Computed values

According to r²SCAN, HfZrCu2Ge4 (P4mm) has a shear modulus of 78.5 GPa, a Young's modulus of 196 GPa, a Poisson ratio of 0.25, a density of 8.74 g/cm³, a hydrostatic bulk modulus of 128 GPa and a universal anisotropy index of 0.31.
At the r2SCAN+rVV10 level, AgHg2InSe4 (Cm) shows a shear modulus of 12.1 GPa, a Young's modulus of 33.3 GPa, a Poisson ratio of 0.38, a density of 6.93 g/cm³, a hydrostatic bulk modulus of 44.3 GPa and a universal anisotropy index of 0.35.